First-principles data

Ga10 La2 Ni1 in I4/mmm, #139; r²SCAN; unsigned quadrupole coupling constant (QCC) of Ni: 6.12 MHz; maximum nickel nuclear quadrupole resonance (NQR) frequency: 3.06 MHz
EuY3V4O16 in C222; r²SCAN; E_above_hull: 1 meV per atom; E_coh: 6.49 eV atom⁻¹; density ρ: 4.52 g/cm^3
Ce2N2Se in P-3m1; HSE06; calculated smallest direct gap: 1.90 eV; calculated Eg^SOC: 1.87 eV
Ag2 Au4 Mg1 Sr1 in R-3m, #166; r²SCAN; perceptual lightness L*: 89; redness (a*): -2; CIELAB yellow-blue coordinate b*: 8; C* (CIELAB color): 9
Ga1 K1 in Pnma, #62; r²SCAN; K 3p electron count per atom (filled states): 6.0; EF-referenced center of mass of the occupied K 3p partial DOS: -15.54 eV; Ga 4s electron count per atom (filled states): 1.2; EF-referenced center of mass of the occupied Ga 4s partial DOS: -6.26 eV; Ga 4p electron count per atom (filled states): 2.5; EF-referenced center of mass of the occupied Ga 4p partial DOS: -1.86 eV
perovskite SrHfS3 in Pnma, Cl on S's site, site 4c at 0.48 0.25 0.59, in the growth that favours it most; r2SCAN with HSE06 band edges; E_f(q = +1, EF = E_VBM): -1.54 eV; E_f(q = 0, EF = E_VBM): 0.78 eV
InGaSTe in P-3m1, sheet, 3 layers; r2SCAN+D3(BJ); cleavage energy Ecl: 0.3 J/m2
amorphous HfO2-TiO2 (47 mol% TiO2, balance HfO2); r2SCAN+rVV10 (remark: a learned potential made the glass; this method failed its lab check; its conductivities tend to be low); Allen–Feldman thermal conductivity κAF at T = 100 K: 0.402 W/m-K; Allen–Feldman thermal conductivity κAF at T = 150 K: 0.585 W/m-K; Allen–Feldman thermal conductivity κAF at T = 200 K: 0.728 W/m-K; Allen–Feldman thermal conductivity κAF at T = 250 K: 0.834 W/m-K; Allen–Feldman thermal conductivity κAF at T = 400 K: 1.01 W/m-K; Allen–Feldman thermal conductivity κAF at T = 500 K: 1.06 W/m-K